First-principles data

1. MgIn2Se4 in P-1: DFT-r2SCAN unit-cell volume (28 atoms) 785.7 Å³
2. ordered Sn₀.₅Ge₀.₅O₂ in P-42₁m, No. 113: DFT-r2SCAN unit cell volume (12 atoms) 127.9 Å³
3. WReO₆ in Pmma, No. 51: PET-OMAD-S (machine-learned potential) unit-cell volume (16 atoms) 215.7 Å³
4. K₂CdO₂ in Pbcn, No. 60: r2SCAN+rVV10 unit cell volume 373.6 Å³, number of formula units Z 4, volume per atom 18.68 Å³
5. SnSi₄ in C2/m, No. 12: DFT-r2SCAN cell volume V 453.0 Å³, number of formula units Z 4, volume per atom 22.65 Å³
6. SrAuSbTe3 in P21/m: r2SCAN+rVV10 cell volume 373.0 Å³, number of formula units Z 2
7. Ti2Nb2Ge3 in R-3m: MACE-MPA-0 (machine-learned potential) (remark: doubtful: it relaxed to a cell whose proportions differ from the given one's by over 8%) cell volume (hexagonal axes) 374.6 Å³, number of atoms in the cell 21, volume per atom 17.84 Å³
8. Hf₄CN₃ in Pmmm, No. 47: r2SCAN+SOC volume of the conventional unit cell (Z = 1) 94.41 Å³, volume per atom 11.80 Å³
9. BaAg₂SnS₄ in I222, No. 23: vdW-DF-cx cell volume V (Z = 2) 389.9 Å³
10. Cs₃YBr₆ in P2₁/c, No. 14: DFT-r2SCAN volume of the unit cell (20 atoms) 885.2 Å³
11. AgLi2PS4 in I-42m: DFT-r2SCAN cell volume V (Z = 2) 318.2 Å³
12. Zr₄TiPt in Amm2, No. 38: DFT-r2SCAN unit cell volume 244.3 Å³, number of formula units Z 2
13. Mn₂Pd₃In in Cmmm, No. 65: DFT-r2SCAN unit cell volume 188.3 Å³, number of atoms in the cell 12
14. Hf₂CN in P4/mmm, No. 123: SCAN cell volume V (Z = 1) 47.21 Å³
15. Nb2Sn in Fmmm: optB88-vdW cell volume V 237.0 Å³, number of formula units Z 4, volume per atom 19.75 Å³
16. WNi₄ in I4/m, No. 87: rMS-RPBEl unit-cell volume 113.9 Å³, number of formula units Z 2, volume per atom 11.39 Å³
17. SnPt₂S₆ in P-31m, No. 162: optB88-vdW volume of the conventional unit cell (Z = 1) 193.9 Å³, volume per atom 21.54 Å³
18. LaVMn2 in P4/nmm: DFT-r2SCAN unit cell volume 155.2 Å³, number of formula units Z 2
19. RbBiO₂ in Pbcn, No. 60: r2SCAN+rVV10 unit-cell volume (Z = 4) 325.1 Å³
20. HfGe in P-3m1, No. 164: DFT-PBE volume of the unit cell (Z = 2) 81.90 Å³, volume per atom 20.48 Å³
21. AgHgCd₂InTeS₄ in C222₁, No. 20: r2SCAN+rVV10 cell volume V (Z = 4) 1059 Å³
22. NiAg in Cmmm: DFT-PBE unit-cell volume (4 atoms) 58.41 Å³
23. RbLiHfF6 in P312: DFT-r2SCAN cell volume V 151.4 Å³, number of atoms in the cell 9
24. PtAl₄ in Ccce, No. 68: MACE-MPA-0 (machine-learned potential) unit cell volume 360.0 Å³, number of atoms in the cell 20